{"formula": "monoclinic Cs₃IBr", "sg": "P2₁/m, #11", "xc": "r2SCAN+rVV10", "field gradient Vzz (I) [×10²¹ V/m²]": -1.10, "field gradient's asymmetry (I)": 0.59, "quadrupole coupling size (I) [MHz]": 18.3, "highest NQR line (I) [MHz]": 5.17, "field gradient Vzz (Br) [×10²¹ V/m²]": 0.52, "field gradient's asymmetry (Br)": 0.93}
{"formula": "tetragonal Ca-Pt-Ga-Al compound CaPtGaAl₂", "sg": "I4mm, #107", "xc": "HSE06 hybrid DFT", "remark": "without LO-TO splitting", "highest zone-center phonon frequency [cm-1]": 314}